Within r²SCAN+D4, Bi$_{2}$Sb$_{2}$Te$_{2}$S (R$\bar{3}$m, rhombohedral) is found to have a cell volume V (hexagonal axes) of 688.0 Å³ and a number of formula units Z of 3.
AsTeCl (Pnma, orthorhombic) was studied in r²SCAN+rVV10, where its unit cell volume equals 321.7 Å³, its number of atoms in the cell equals 12 and its volume per atom equals 26.81 Å³.
Within HSE06, Ca$_{4}$Pb$_{4}$FeAl$_{3}$V$_{4}$O$_{24}$ (P$\bar{4}$3m, cubic) is found to have a volume of the conventional unit cell of 436.0 Å³ and a number of formula units Z of 1.
Within r2SCAN, Li3PO4 (Pnma) is found to have a conventional cell volume (32 atoms) of 312.1 Å³ and a volume per atom of 9.754 Å³.
WMo2Te2Se4 (P3m1) was studied in r²SCAN+rVV10, where its unit cell volume equals 206.2 Å³, its number of formula units Z equals 1 and its volume per atom equals 22.91 Å³.
Within PET-OMat-S (machine-learned potential), RbAgSeTe$_{2}$ (C2/c, monoclinic) is found to have a unit cell volume of 701.0 Å³ and a number of formula units Z of 4.
MgCr2Se4 (Fd-3m) was studied in PBE, where its unit cell volume (56 atoms) equals 1245 Å³.
Within r2SCAN, osmium ditelluride (Pnnm, orthorhombic) is found to have a cell volume of 139.4 Å³ and a number of atoms in the cell of 6.
barium (P6/mmm, hexagonal) was studied in LDA, where its cell volume V equals 42.78 Å³ and its number of atoms in the cell equals 1.
Within r2SCAN, YZnSi (P6$_{3}$/mmc, hexagonal) is found to have a volume of the conventional unit cell (Z = 2) of 117.2 Å³ and a volume per atom of 19.54 Å³.
Within r2SCAN, Ta2MoH2 (Cm) is found to have a unit cell volume (Z = 2) of 113.4 Å³.
Within vdW-DF-C09, ZnPbO2 (P4mm) is found to have a unit cell volume of 191.9 Å³ and a number of formula units Z of 3.
SrZrO$_{2}$Br$_{2}$ (P4mm, tetragonal) was studied in PBE+D3(BJ), where its cell volume (6 atoms) equals 121.2 Å³ and its volume per atom equals 20.20 Å³.
Cd4ZnBe3S8 (P1) was studied in r²SCAN+rVV10, where its unit cell volume (Z = 1) equals 314.2 Å³.
Within SevenNet-0 (machine-learned potential), NiPtSn$_{8}$ (C222, orthorhombic) is found to have a cell volume V of 480.0 Å³, a number of atoms in the cell of 20 and a volume per atom of 24.00 Å³.
NaLiBe$_{2}$N$_{2}$ (C222$_{1}$, orthorhombic) was studied in r²SCAN+rVV10, where its unit cell volume equals 250.6 Å³ and its number of formula units Z equals 4.
V4Ga2C (Fd-3m) was studied in r2SCAN, where its cell volume V (Z = 16) equals 1376 Å³.
Na$_{6}$Si$_{3}$OS$_{8}$ (P2$_{1}$/c, monoclinic) was studied in revTPSS, where its unit cell volume (Z = 4) equals 1608 Å³.
uranyl selenite (P2$_{1}$/m, monoclinic) was studied in r²SCAN+rVV10, where its unit cell volume (14 atoms) equals 207.2 Å³.
Ca$_{2}$Cu$_{3}$AlGe$_{4}$ (P$\bar{4}$m2, tetragonal) was studied in PBEsol, where its unit cell volume (10 atoms) equals 174.8 Å³.
W$_{2}$MoVO$_{8}$ (Cmmm, orthorhombic) was studied in r2SCAN, where its unit cell volume (24 atoms) equals 264.1 Å³.
Within PET-OMat-S (machine-learned potential), LuMnOTe$_{2}$ (C2/m, monoclinic) is found to have a cell volume V (Z = 4) of 436.2 Å³.
Within PET-OMAD-S (machine-learned potential), LaIr$_{2}$GeSi (I4mm, tetragonal) is found to have a volume of the unit cell of 177.4 Å³ and a number of formula units Z of 2.
HfMo$_{2}$N$_{3}$ (P$\bar{3}$m1, trigonal) was studied in PET-OMat-S (machine-learned potential), where its volume of the conventional unit cell (Z = 2) equals 128.1 Å³.
Ru5RhAl6 (Cmmm) was studied in r2SCAN, where its unit-cell volume equals 317.8 Å³ and its number of formula units Z equals 2.
PdSe$_{2}$S$_{2}$ (P$\bar{1}$, triclinic) was studied in r2SCAN, where its volume of the unit cell (Z = 1) equals 105.8 Å³.
Ti$_{3}$ZrBi$_{2}$P$_{2}$ (P3m1, trigonal) was studied in r2SCAN, where its unit cell volume equals 156.7 Å³ and its number of atoms in the cell equals 8.
Within PBEsol, CsKHfF$_{6}$ (P3m1, trigonal) is found to have a unit cell volume of 160.7 Å³ and a number of formula units Z of 1.
Within r²SCAN+D4, CPO2NF2 (I-4) is found to have a unit cell volume of 794.6 Å³ and a number of atoms in the cell of 56.
Within PET-OMat-S (machine-learned potential), SrPdSn$_{2}$Si (I4mm, tetragonal) is found to have a cell volume of 240.0 Å³ and a number of formula units Z of 2.
Within r2SCAN, MgZrInGa (Pmmm, orthorhombic) is found to have a unit cell volume (Z = 1) of 78.64 Å³.
Within r²SCAN+rVV10, Ruddlesden–Popper Ba$_{3}$Zr$_{2}$O$_{7}$ is found to have a volume of the unit cell (Z = 2) of 382.8 Å³.